| compound | theory | remark | unrelaxed work of separation W_sep [J/m²] | interfacial separation d_int [Å] | contact work function [eV] | E_vac(with sheet) − E_vac(without sheet) [eV] |
|---|---|---|---|---|---|---|
| monolayer ZrSe2 on TaSe2 | r2SCAN+rVV10 | - | 0.266 | 3.37 | 5.61 | -0.0291 |
| monolayer Bi2Se3 on Cr(100) | r2SCAN+rVV10 | the sheet didn't stay whole | 5.609 | 1.498 | 4.125 | 1.131 |
| Pd (111) contact to 1L α-In2Se3 (tetrahedral In down) | r2SCAN+rVV10 | - | 1.139 | 2.274 | 5.390 | 0.572 |
| monolayer GeSe on VS2 | r2SCAN+rVV10 | - | 0.364 | 3.21 | 5.660 | -0.583 |